{"compound": "Sr4AgF10", "space_group": "R-3m", "method": "r2SCAN meta-GGA", "T_MFA [K]": 3.2, "Weiss temperature [K]": 3.2}
{"compound": "AgBa2O8P2", "space_group": "No. 12", "method": "r2SCAN meta-GGA", "T_MFA [K]": 161, "Weiss temperature [K]": -165, "magnon bandwidth W [meV]": 84, "maximum magnon velocity v_max [km/s]": 67}
{"compound": "F12Hg3MgRb2", "space_group": "No. 166", "method": "r2SCAN meta-GGA", "T_MFA [K]": 320, "Weiss temperature [K]": 219, "magnon bandwidth W [meV]": 1550}
{"compound": "MnO5S", "space_group": "No. 2", "method": "r²SCAN+U", "T_MFA [K]": 484, "Weiss temperature [K]": 481, "magnon bandwidth W [meV]": 184}
{"compound": "F2Pd", "space_group": "No. 205", "method": "r2SCAN meta-GGA", "T_MFA [K]": 165, "Weiss temperature [K]": -495, "magnon bandwidth W [meV]": 85}